Simulation summary

At the DFT-r2SCAN level, Cu14InGa in P4/mmm shows a resistivity times mean free path along worst axis of 8.80 ×10⁻¹⁶ Ω m².
At the DFT-r2SCAN level, Y5Zr in Cm shows a resistivity times mean free path along worst axis of 58.7 ×10⁻¹⁶ Ω m².
At the DFT-r2SCAN level, BaCu4As2 in R-3m shows a resistivity times mean free path along worst axis of 43.1 ×10⁻¹⁶ Ω m².
According to DFT-r2SCAN, Ca5Ag2Au2 in Cmce has a resistivity times mean free path along worst axis of 27.5 ×10⁻¹⁶ Ω m².